DFT results

Formula  Space group  Functional  Result
Tl$_3$BiBr$_6$  P2$_1$/c, monoclinic  r2SCAN+rVV10  average QTAIM atomic volume of Tl 31.8 Å^3; average QTAIM atomic volume of Bi 21.8 Å^3; average QTAIM atomic volume of Br 38.4 Å^3
Ca$_2$MnPtO$_6$  C2/m, monoclinic  r2SCAN+U  average QTAIM atomic volume of Ca 11.2 Å^3; average QTAIM atomic volume of Mn 6.7 Å^3; average QTAIM atomic volume of Pt 12.2 Å^3; average QTAIM atomic volume of O 11.5 Å^3
SrMn$_7$O$_{12}$  Im$\bar{3}$, cubic  r2SCAN+U  average QTAIM atomic volume of Sr 14.1 Å^3; average QTAIM atomic volume of Mn 8.0 Å^3; average QTAIM atomic volume of O 11.2 Å^3
Ag$_4$Hg$_3$Sn$_2$Se$_9$  P1, triclinic  r2SCAN+rVV10  average QTAIM atomic volume of Ag 22.6 Å^3; average QTAIM atomic volume of Hg 26.0 Å^3; average QTAIM atomic volume of Sn 21.6 Å^3; average QTAIM atomic volume of Se 30.3 Å^3
FeV2Se4  C2/m  r²SCAN  average QTAIM atomic volume of Fe 11.2 Å^3; average QTAIM atomic volume of V 10.6 Å^3; average QTAIM atomic volume of Se 25.7 Å^3